compound & symmetry & case & method & remark & result \\
\hline
hafnium trisulfide (HfS3) & P21/m & N-for-S substitution (NS), 2e site at (0.62, 0.25, 0.83), most favorable growth conditions for the defect & r2SCAN+rVV10 with HSE06 band edges & - & formation energy (charge +1, Fermi level at VBM) 2.33 eV; formation energy (charge 0, Fermi level at VBM) 2.60 eV; formation energy (charge -1, Fermi level at VBM) 3.82 eV \\
TiCu2Te3 & C2/m & Cu on the Ti site (CuTi), at the allowed chemical potentials that minimize its formation energy & r2SCAN with HSE06 band edges & further charges may be stable & formation energy (charge -2, Fermi level at VBM) 1.25 eV; formation energy (charge -3, Fermi level at VBM) 1.71 eV \\
Ga7InAs8 & F-43m & O-for-As substitution (OAs), 16e site at (0.13, 0.13, 0.13), most favorable growth conditions for the defect & r2SCAN with HSE06 band edges & - & formation energy (charge +1, Fermi level at VBM) 1.12 eV; formation energy (charge 0, Fermi level at VBM) 2.02 eV; formation energy (charge -1, Fermi level at VBM) 2.63 eV \\
stannite CdCu2GeTe4 & - & In-for-Cd substitution (InCd), at the allowed chemical potentials that minimize its formation energy & r2SCAN+rVV10 with HSE06 band edges & - & formation energy (charge +1, Fermi level at VBM) -0.05 eV; formation energy (charge 0, Fermi level at VBM) 0.61 eV \\
BeZn2O3 & Imm2 & O vacancy (VO), 2b lattice site, (x, y, z) = (0, 0.5, 0.3), growth limit where this defect forms most easily & r2SCAN with HSE06 band edges & further charges may be stable & formation energy (charge +2, Fermi level at VBM) -2.81 eV; formation energy (charge +1, Fermi level at VBM) -0.77 eV; formation energy (charge 0, Fermi level at VBM) 1.37 eV \\
Bi(HSeO3)(SeO3) & Cc & interstitial H, in the growth that favours it most & r2SCAN+rVV10 with HSE06 band edges & - & formation energy (charge +1, Fermi level at VBM) -1.59 eV; formation energy (charge 0, Fermi level at VBM) 1.48 eV; formation energy (charge -1, Fermi level at VBM) 4.10 eV \\
alpha-germanium & - & Hf at a substitutional site (HfGe), at the allowed chemical potentials that minimize its formation energy & r2SCAN with HSE06 band edges & further charges may be stable & formation energy (charge +2, Fermi level at VBM) 3.86 eV; formation energy (charge 0, Fermi level at VBM) 3.49 eV; formation energy (charge -1, Fermi level at VBM) 4.20 eV; formation energy (charge -2, Fermi level at VBM) 5.14 eV; formation energy (charge -3, Fermi level at VBM) 6.13 eV; formation energy (charge -4, Fermi level at VBM) 7.35 eV \\
indium formate (C3H3InO6) & P63 & Sn-for-In substitution (SnIn), at the chemical potentials of the host's decomposition phases & r2SCAN+rVV10 with HSE06 band edges & - & formation energy (charge +1, Fermi level at VBM) -2.04 eV; formation energy (charge 0, Fermi level at VBM) 1.93 eV; formation energy (charge -1, Fermi level at VBM) 5.51 eV \\
Cd8Te7Se & F-43m & Se vacancy (VSe), at the allowed chemical potentials that minimize its formation energy & r2SCAN+rVV10 with HSE06 band edges & further charges may be stable & formation energy (charge +2, Fermi level at VBM) 0.04 eV; formation energy (charge 0, Fermi level at VBM) 1.71 eV \\
TiCuPSe5 & P-1 & Ti self-interstitial (Ti(i)), at the allowed chemical potentials that minimize its formation energy & r2SCAN+rVV10 with HSE06 band edges & further charges may be stable & formation energy (charge +4, Fermi level at VBM) 2.65 eV; formation energy (charge +3, Fermi level at VBM) 2.39 eV \\
Al7InN8 & Cm & N on the In site (NIn), at the chemical potentials of the host's decomposition phases & r2SCAN with HSE06 band edges & - & formation energy (charge +2, Fermi level at VBM) 3.14 eV; formation energy (charge +1, Fermi level at VBM) 4.36 eV; formation energy (charge 0, Fermi level at VBM) 6.79 eV; formation energy (charge -1, Fermi level at VBM) 9.40 eV; formation energy (charge -2, Fermi level at VBM) 13.16 eV \\
MoTeO6 & R-3 & interstitial Te, in equilibrium with the phases into which the crystal would decompose & r2SCAN with HSE06 band edges & further charges may be stable & formation energy (charge +6, Fermi level at VBM) -11.67 eV; formation energy (charge +4, Fermi level at VBM) -7.65 eV; formation energy (charge +2, Fermi level at VBM) -2.23 eV \\